Compound, Space group, Functional, Net magnetic moment [μB/formula unit]
Zr3O7, P-1, r²SCAN+rVV10, 0.25